DFT results

Formula & Space group & Functional & Result \\
\hline
C$_2$Mo$_3$NTa$_3$ & P3 & SevenNet-l3i5 (machine-learned potential) & unit cell volume 118.6 Å³; number of formula units Z 1; volume per atom 13.18 Å³ \\
Cs$_2$PtSb$_2$ & Cmcm & PBE & unit-cell volume 828.8 Å³; number of atoms in the cell 20; volume per atom 41.44 Å³ \\